monoclinic SrPt2In2 (#12) by r2SCAN (remark: metallic, and in good metals electrons carry most of the heat) -> bulk-to-shear modulus ratio 2.87, longitudinal wave velocity 3.33 km/s, sound velocity v_T (shear mode) 1.63 km/s, v_m 1.83 km/s, Debye temperature 189 K, theoretical minimum κ_L 0.44 W/(m K)
monoclinic Li5PuO6 (#12) by r2SCAN+U -> average Bader volume of Li 3.0 Å3, average Bader volume of Pu 12.6 Å3, average Bader volume of O 14.2 Å3
Li4SrP2 (R-3m), Sr on Li's site, site 6c at 0 0 0.43 by r2SCAN with HSE06 band edges -> charge-state transition level (+1/0) referenced to the VBM 1.62 eV, charge-state transition level (+1/0) under the CBM 0.03 eV
I-42d CuInS2(110) on P-4m2 AlInP2(100) [zincblende (110)] by r2SCAN+rVV10 with HSE06 band edges -> barrier height for holes going from CuInS2 to AlInP2 -0.00255 eV, barrier height for electrons going from AlInP2 to CuInS2 -1.00 eV
ScZrB24 (R-3m) by r2SCAN -> position of the reflectivity dip 670 nm, reflectivity at the dip 14 %
tetragonal BeCu2SiS4 (#121) by PET-OMAD-S (machine-learned potential) -> isotropic average of the lattice thermal conductivity tensor at room temperature 10.31 W/(m K), basal-plane (⊥ c) lattice thermal conductivity at room temperature 11.10 W/(m K), κ_ph ∥ c at room temperature 8.737 W/(m K), κ_l,avg (300 K, no isotope scattering) 10.44 W/(m K)
cubic CrCoIrAl (#216) by r2SCAN -> calculated bandgap 0.00 eV
Ca3Cu2O5 (Immm) by r2SCAN -> single-axis rms displacement u_rms (Ca, 0 K) 0.046 Å, single-axis rms displacement u_rms (Cu, 0 K) 0.038 Å, single-axis rms displacement u_rms (O, 0 K) 0.059 Å
trigonal EuMn2Sb2 (#164) by HSE06 -> calculated bandgap 0.44 eV
monoclinic Cd4Zn2Se3STe2 (#5) by r2SCAN -> minimum optical phonon frequency ω_min at the Γ point (imaginary modes negative) 38.77 cm-1
rhombohedral Tl3AsSe3 (#160) by rev-vdW-DF2 -> E_f -0.30 eV per atom
rhombohedral BaSc2Pd9 (#166) by r2SCAN -> abs. cross section per particle volume (small sphere in water, 400–700 nm) 15 μm²/μm³, abs. cross section per particle volume (small sphere in water, 700–1350 nm) 4.3 μm²/μm³
orthorhombic VCoNiPt (#47) by r2SCAN -> real part of the dielectric function at 633 nm -3.6, imaginary part of the dielectric function at 633 nm 56
tetragonal La5Mg4In (#123) by r2SCAN -> NN La–In separation 3.42 Å, NN La–Mg separation 3.42 Å
As in hcp Co at 650 K by r2SCAN -> ΔG_seg at grain boundaries -0.132 eV, minimum segregation energy -0.223 eV, volume change per solute atom 3.609 Å3
orthorhombic La4Pt2Bi (#63) by r2SCAN -> energy above hull (E_hull) 33 meV per atom, E_coh per atom 5.30 eV per atom, ρ 8.50 g/cm3, formation energy with SOC -1.079 eV per atom
Rb2VOF5 (I4mm) by r2SCAN + spin-orbit coupling -> hole-band spin splitting 0.00 meV, CB spin splitting 0.00 meV
rhombohedral Na2BaCaBr6 (#146) by r2SCAN + spin-orbit coupling -> r²SCAN bandgap including SOC 5.11 eV
trigonal AlSnSe3 (#162), in the InSnSe3 lattice by rVV10 -> minimum optical phonon frequency ω_min at the Γ point (imaginary modes negative) 32.67 cm-1
monoclinic Ca4GdO(BO3)3 (#8), neutral calcium monovacancy, 4b site (0.12, 0.32, 0.33), under Ca-rich conditions by r2SCAN -> formation energy without structural relaxation 10.70 eV, net moment change 0.0 μB
Au3Sn2Sb2 (C2/m), (40-1) surface, ending in Sn over Au by r2SCAN+rVV10 -> outward relaxation of surface Sn atoms relative to the slab center -0.05 Å
triclinic ordered MnAs2.5P1.5 (#1) by r2SCAN -> ρ 5.744 g/cm3, average nearest-neighbour interatomic distance 2.300 Å, lattice parameter a 5.371 Å, cell parameter along the b axis 6.097 Å, unit-cell edge length c 6.099 Å, mean separation ⟨d⟩ between phosphorus and its 4 closest neighbors 2.349 Å
monoclinic La6P2SbAs3 (#8), in the Y6P2SbAs3 lattice by HSE06 -> calculated bandgap 0.00 eV
hexagonal TaAu3 (#187) by r2SCAN -> electronic density of states N(E_F) with SO coupling 0.43 per eV per atom
trigonal Ga2PSe (#164) by r2SCAN+rVV10 -> magnetization M 0.00 μB per atom
trigonal CdZnSnSb2Se (#156) by r2SCAN+rVV10 -> modulus of rigidity (G) 20 GPa, Young modulus 53 GPa
rhombohedral HgCd2O3 (#166), antisite mercury on the cadmium sublattice by r2SCAN with HSE06 band edges -> N_unpaired (q = +1) 1, N_unpaired (q = 0) 0.00
tetragonal Hf2TaNi9 (#123) by r2SCAN -> D(E_F) 0.87 per eV per atom
CsNaNbBr6 (P-31c) by r2SCAN+rVV10 -> ab-plane hole mass 4.4 m_0, hole effective mass along [001] 21 m_0
tetragonal Al2GeTe (#122), hydrogen interstitial by r2SCAN+rVV10, against HSE06's band edges -> donor transition level below the conduction band minimum 0.97 eV, acceptor level position above E_v 0.65 eV, min(E_T − E_V, E_C − E_T) for the deepest defect level 0.65 eV, E_f(H_i⁺, E_F = E_VBM) 0.82 eV
thallium jarosite (TlFe3(SO4)2(OH)6) by r2SCAN+U -> main component V_zz of the EFG tensor at Tl -8.80 ×10²¹ V/m², electric field gradient asymmetry η at the thallium nucleus 0.01, main component V_zz of the EFG tensor at Fe 6.35 ×10²¹ V/m², electric field gradient asymmetry η at the iron nucleus 0.32, main component V_zz of the EFG tensor at H 3.89 ×10²¹ V/m², electric field gradient asymmetry η at the hydrogen nucleus 0.06
trigonal SrZn2Sb2 (#164), substitutional oxygen on the antimony site, at the chemical potential limit most favorable to the defect by r2SCAN+rVV10 with HSE06 band edges -> formation energy with the Fermi level at midgap 1.25 eV